Computed values

At the DFT-r2SCAN level, BaTi2O5 in Pmmn shows a conventional cell volume of 241.0 Å³, a number of atoms in the cell of 16 and a volume per atom of 15.06 Å³.
At the DFT-r2SCAN level, Ce2 Mo3 O12 in No. 113 shows a conventional cell volume of 630.4 Å³ and a number of atoms in the cell of 34.
According to DFT-r2SCAN, Ca3Tb7Ga2Si4 in C2 has a conventional cell volume of 830.1 Å³ and a number of atoms in the cell of 32.
According to PET-MAD-S 1.6 (machine-learned potential), C6 Si5 Sn1 in No. 6 has a conventional cell volume (Z = 1) of 134.9 Å³ and a volume per atom of 11.25 Å³.
At the DFT-PBE level, Ba2 O6 Ru1 Ti1 in No. 38 shows a conventional cell volume (20 atoms) of 262.3 Å³.
At the r²SCAN+U level, Mn2FeOsO6 in R3 shows a conventional cell volume (hexagonal axes, 30 atoms) of 329.1 Å³ and a volume per atom of 10.97 Å³.
At the DFT-HSE06 level, Ag1 Mg5 in No. 140 shows a conventional cell volume of 547.8 Å³ and a number of atoms in the cell of 24.
At the DFT-r2SCAN level, Dy$_{2}$O$_{2}$Te (dysprosium oxide telluride) in No. 139 shows a conventional cell volume (Z = 2) of 190.2 Å³.
At the DFT-r2SCAN level, Co4 O13 Sr6 in No. 65 shows a conventional cell volume (Z = 2) of 602.1 Å³.
According to DFT (LDA), Nb3 S3 Se4 Te1 W1 in No. 8 has a conventional cell volume (Z = 2) of 494.3 Å³.
According to r²SCAN+rVV10, Cs3AlBi2 in Immm has a conventional cell volume of 1222 Å³, a number of formula units Z of 4 and a volume per atom of 50.93 Å³.
At the DFT (LDA) level, Pd7 Y1 in No. 225 shows a conventional cell volume (Z = 4) of 485.0 Å³ and a volume per atom of 15.16 Å³.
At the DFT-r2SCAN level, C3 N1 V2 Zr2 in No. 12 shows a conventional cell volume (Z = 2) of 171.8 Å³ and a volume per atom of 10.74 Å³.
At the DFT-HSE06 level, Be1 Cd3 Se6 Zn2 in No. 156 shows a conventional cell volume of 299.4 Å³, a number of formula units Z of 1 and a volume per atom of 24.95 Å³.
At the vdW-DF2 level, O9 Si4 Sr1 in No. 5 shows a conventional cell volume of 326.6 Å³ and a number of formula units Z of 2.
According to DFT-r2SCAN, Ir3 Ni1 in No. 44 has a conventional cell volume (8 atoms) of 108.4 Å³ and a volume per atom of 13.55 Å³.